First-principles data

When N3 Na1 (Pa-3, cubic) is calculated with r²SCAN, quasi-harmonic to first order, the r2SCAN-calculated average linear thermal expansivity at room temperature is 39.8 ppm/°C, the thermodynamic Gruneisen parameter γth at room temperature from the r2SCAN meta-GGA is 1.42 and the constant-volume thermal pressure coefficient at room temperature from the r2SCAN functional is 3.01 MPa/K.